First-principles data

Co9WTaTi (P3m1); PBEsol; volume of the conventional unit cell (12 atoms) 134.5 Å³
TiLaSbO6 (P312); r2SCAN; unit-cell volume (9 atoms) 122.7 Å³; volume per atom 13.63 Å³
PtZn2Ga (P4/mmm); HSE06; conventional cell volume (4 atoms) 60.36 Å³
Pd3WTi2Ge3 (Amm2); HSE03; conventional cell volume 275.5 Å³; number of formula units Z 2
Rh3Ta2 (Fdd2); r2SCAN; unit cell volume (40 atoms) 616.2 Å³
Re3B (Cmcm); PET-MAD-S 1.6 (machine-learned potential); unit cell volume (Z = 4) 198.5 Å³
SnPbSeS (P4/mmm); LDA; conventional cell volume 101.0 Å³; number of formula units Z 1
ZnCdCa (Ima2); PBE; unit cell volume 289.6 Å³; number of formula units Z 4
GaCr (I-4m2); SevenNet-0 (machine-learned potential); conventional cell volume (16 atoms) 238.0 Å³
Mg2Be4SeTe5 (Cm); r2SCAN; cell volume V (24 atoms) 601.6 Å³
AuCs5Br4 (I4/mmm); r²SCAN+rVV10; cell volume V 935.8 Å³; number of atoms in the cell 20; volume per atom 46.79 Å³
Pd2BaP2 (P4/mmm); LDA; unit cell volume 97.33 Å³; number of atoms in the cell 5
Pb2ZrTiO6 (P4mm); rSCAN; conventional cell volume (10 atoms) 136.5 Å³
Si3Ge2Sn (P3m1); PBEsol; unit cell volume 139.3 Å³; number of atoms in the cell 6
VMoS4 (Cm); rVV10; volume of the unit cell 215.1 Å³; number of formula units Z 2
IrSeBr (P2_1/m); r²SCAN+D4; conventional cell volume 137.6 Å³; number of formula units Z 2; volume per atom 22.94 Å³
α-Sn (Fd-3m); r2SCAN; unit cell volume 282.9 Å³; number of atoms in the cell 8; volume per atom 35.37 Å³
Au; MACE-MPA-0 (machine-learned potential); volume of the conventional unit cell (4 atoms) 72.34 Å³; volume per atom 18.08 Å³
GdLaO3 (P3m1); SevenNet-0 (machine-learned potential); conventional cell volume (5 atoms) 77.76 Å³
Mg4ZnS5 (R3m); r²SCAN+D4; unit cell volume (hexagonal axes, 30 atoms) 654.6 Å³; volume per atom 21.82 Å³
La6Zn2O10(O2) (Cm); r2SCAN; conventional cell volume 650.0 Å³; number of atoms in the cell 40; volume per atom 16.25 Å³
Zn4KP3 (R-3m); r2SCAN; unit-cell volume (hexagonal axes) 478.1 Å³; number of formula units Z 3
NiAs-type BaO; PET-OMAD-S+D3(BJ) (machine-learned potential); cell volume (4 atoms) 78.12 Å³; volume per atom 19.53 Å³
Bi2Mg3S2Cl8 (C2/m); SevenNet-l3i5+D3(BJ) (machine-learned potential); cell volume (Z = 2) 736.6 Å³
TiSc2N3 (Immm); r2SCAN; cell volume V (12 atoms) 127.6 Å³
SnNiLiO4 (Imma); r2SCAN; cell volume 306.3 Å³; number of atoms in the cell 28
CuF3 (C2/m); PBEsol+D3; volume of the unit cell 191.8 Å³; number of atoms in the cell 16
Heusler MnRu2Si; HSE06+D3; volume of the conventional unit cell (Z = 4) 197.1 Å³
BiAg24Pd11 (Cm); r2SCAN; cell volume 1204 Å³; number of atoms in the cell 72
NbTaSi2As2 (P4mm); WC; cell volume V 95.70 Å³; number of atoms in the cell 6
C40 CrSi2 (P6_222); PBE+D3; cell volume 103.1 Å³; number of atoms in the cell 9
AuPdV2 (P4/mmm); PBEsol; volume of the unit cell 56.75 Å³; number of formula units Z 1